DFT results

GFN1-xTB (tight binding) gives zinc-blende InP in F-43m (+3% uniaxial strain along [001]) a strain energy of 3.645 meV per atom and a stress along the uniaxial loading direction (positive for tension) of 1.518 GPa. PBEsol gives alpha-BiB<sub>3</sub>O<sub>6</sub> in C2 (-2.4% [001] uniaxial strain) a strain energy of 3.122 meV per atom and a stress along the uniaxial loading direction (positive for tension) of -2.974 GPa. r²SCAN predicts that KTaO3 in Pm-3m (+1% biaxial strain in the (001) plane) has a strain energy of 3.684 meV per atom and an avg. in-plane stress (+ = tension) of 4.871 GPa. PET-OMAD-S (machine-learned potential) gives 3C-SiC in F-43m ((001) plane strained biaxially by -1.2%) a strain energy of 3.868 meV per atom and an avg. in-plane stress (+ = tension) of -5.069 GPa. MACE-MPA-0 (machine-learned potential) gives NaTl-type LiGa (biaxially strained by -3% in the (001) plane, cell otherwise fixed) a strain energy of 8.281 meV per atom and an avg. in-plane stress (+ = tension) of -3.149 GPa. PET-OMat-S+D3(BJ) (machine-learned potential) predicts that BiSb<sub>3</sub>Te<sub>6</sub> in R3m (-2.4% [1-100] uniaxial strain) has a strain energy of 2.070 meV per atom and a stress along the uniaxial loading direction (positive for tension) of -0.821 GPa. GFN1-xTB (tight binding) predicts that BN in Fmm2 (-0.5% biaxial strain in the (010) plane) has a strain energy of 1.575 meV per atom and an avg. in-plane stress (+ = tension) of -5.508 GPa. PET-OMAD-S (machine-learned potential) predicts that B2 MgAg ((110) plane strained biaxially by +1.6%) has a strain energy of 3.597 meV per atom and an avg. in-plane stress (+ = tension) of 1.956 GPa. Stillinger-Weber (force field) gives wurtzite ZnS in P6<sub>3</sub>mc ((0001) plane strained biaxially by -2%) a strain energy of 6.689 meV per atom and an avg. in-plane stress (+ = tension) of -3.109 GPa. GFN1-xTB (tight binding) gives anti-rutile Ti<sub>2</sub>N ((001) plane strained biaxially by +1.2%) a strain energy of 3.212 meV per atom and an avg. in-plane stress (+ = tension) of 3.129 GPa. bond-order (force field) predicts that zinc-blende GaAs ((111) plane strained biaxially by -3%) has a strain energy of 20.72 meV per atom and an avg. in-plane stress (+ = tension) of -5.025 GPa. PET-MAD-S 1.6 (machine-learned potential) gives hexagonal Na3P in P63/mmc (+2% biaxial strain in the (0001) plane) a strain energy of 4.052 meV per atom and an avg. in-plane stress (+ = tension) of 1.343 GPa. EAM (force field) gives B11 TiAg in P4/nmm ((001) plane strained biaxially by +1.5%) a strain energy of 1.591 meV per atom and an avg. in-plane stress (+ = tension) of 0.856 GPa. PET-OMat-S (machine-learned potential) predicts that rock-salt CaTe in Fm-3m ((001) plane strained biaxially by -1%) has a strain energy of 2.001 meV per atom and an avg. in-plane stress (+ = tension) of -0.997 GPa. PET-OMAD-S (machine-learned potential) gives rock-salt BaS in Fm-3m (+2% biaxial strain in the (001) plane) a strain energy of 8.241 meV per atom and an avg. in-plane stress (+ = tension) of 1.937 GPa. SevenNet-l3i5 (machine-learned potential) gives FeNiB<sub>2</sub> in Pmc2<sub>1</sub> (-1.5% [100] uniaxial strain) a strain energy of 1.009 meV per atom and a stress along the uniaxial loading direction (positive for tension) of -2.615 GPa.